DFT results

## Br5HPbRb2 (No. 36)
r2SCAN+rVV10 results
formation energy per atom: -1.3 eV per atom